Simulation summary

ScH2F (P4/mmm) was studied in GGA-PBE, where its unit cell volume (Z = 1) equals 61.63 Å³. Within PET-OMat-S (machine-learned potential), MoMn (Cmmm) is found to have a unit cell volume (4 atoms) of 54.27 Å³. Within r²SCAN, Sr2CaMgSi2 (P21/m) is found to have a unit cell volume of 334.2 Å³ and a number of atoms in the cell of 12. Within MACE-MPA-0 (machine-learned potential), Sr2TiSnO6 (P4mm) is found to have a unit cell volume (Z = 1) of 131.4 Å³ and a volume per atom of 13.14 Å³. Cd2HgSe2Te (Cm) was studied in GGA-PBEsol, where its unit cell volume equals 362.8 Å³ and its number of formula units Z equals 2. Gd2Zr2N3 (C2/m) was studied in r²SCAN, where its unit cell volume equals 222.3 Å³ and its number of atoms in the cell equals 14. B2PSb (R3m) was studied in GGA-PBEsol, where its unit cell volume (hexagonal axes, Z = 3) equals 175.4 Å³. Within GGA-PBEsol, CsAuC2 (P4/mmm) is found to have a unit cell volume (4 atoms) of 115.6 Å³. Within r²SCAN+U, Ca2FeSbO6 (R3) is found to have a unit cell volume (hexagonal axes, 30 atoms) of 353.7 Å³. BaPdP (P63/mmc) was studied in MACE-MPA-0 (machine-learned potential), where its unit cell volume equals 147.2 Å³ and its number of formula units Z equals 2. Sr2Rh4GaAs3 (P-4m2) was studied in r²SCAN, where its unit cell volume (10 atoms) equals 185.5 Å³. Within SevenNet-0 (machine-learned potential), A15 trivanadium silicide is found to have a unit cell volume (Z = 2) of 104.4 Å³. K2CuGa3Se6 (C2/c) was studied in rev-vdW-DF2, where its unit cell volume equals 2537 Å³ and its number of formula units Z equals 8. Within PET-OMat-S (machine-learned potential), Pb2SSe (P3m1) is found to have a unit cell volume of 141.0 Å³ and a number of atoms in the cell of 4. Hf4NbWAl6 (C2/m) was studied in MS-PBEl, where its unit cell volume (Z = 2) equals 423.0 Å³ and its volume per atom equals 17.63 Å³. stannite-type copper magnesium tin sulfide was studied in r²SCANh, where its unit cell volume equals 329.3 Å³ and its number of atoms in the cell equals 16. Within r²SCAN, CaLa2IrO6 (C2/c) is found to have a unit cell volume (40 atoms) of 586.0 Å³ and a volume per atom of 14.65 Å³. TaNbO5 (Pmc21) was studied in GGA-PBEsol, where its unit cell volume (14 atoms) equals 242.2 Å³. K2GeWF12 (Cmmm) was studied in PET-MAD-S 1.6 (machine-learned potential), where its unit cell volume (32 atoms) equals 520.9 Å³. SrCaGe2N2 (P21/m) was studied in r²SCAN, where its unit cell volume equals 207.1 Å³ and its number of formula units Z equals 2. Within MACE-MPA-0 (machine-learned potential), LaNi2Si2 (I4/mmm) is found to have a unit cell volume (Z = 2) of 165.1 Å³. Within GGA-PBEsol, TaW2Mo (Pmmm) is found to have a unit cell volume of 64.04 Å³ and a number of atoms in the cell of 4. Within GGA-PBEsol, silver aluminum ditelluride (Amm2) (remark: doubtful: it relaxed to a cell whose proportions differ from the given one's by over 8%) is found to have a unit cell volume of 971.0 Å³, a number of atoms in the cell of 32 and a volume per atom of 30.34 Å³. Within HSE, K2TeCl4 (I4/mmm) is found to have a unit cell volume (14 atoms) of 458.4 Å³ and a volume per atom of 32.74 Å³. IrSe2 (Pnma) was studied in revPBE, where its unit cell volume equals 493.2 Å³, its number of atoms in the cell equals 24 and its volume per atom equals 20.55 Å³. Within PBE+D3(BJ), BiSbS3 (C2/m) is found to have a unit cell volume of 480.9 Å³, a number of formula units Z of 4 and a volume per atom of 24.05 Å³. SrBi2TiO6 (R32) was studied in r²SCAN, where its unit cell volume (hexagonal axes) equals 491.1 Å³ and its number of atoms in the cell equals 30. MgZnSe2 (P-4m2) was studied in WC, where its unit cell volume equals 96.92 Å³ and its number of atoms in the cell equals 4. Within r²SCAN+rVV10, MgZnTe2 (Pna21) is found to have a unit cell volume of 491.7 Å³, a number of formula units Z of 4 and a volume per atom of 30.73 Å³. Within GGA-PBEsol, CsNaS (P4/nmm) is found to have a unit cell volume (6 atoms) of 175.4 Å³ and a volume per atom of 29.23 Å³. Ga5N3P2 (R3m) was studied in r²SCAN, where its unit cell volume (hexagonal axes) equals 440.3 Å³ and its number of formula units Z equals 3. Within r²SCAN, double perovskite Ba2ScNbO6 (Fm-3m) is found to have a unit cell volume of 559.2 Å³ and a number of atoms in the cell of 40.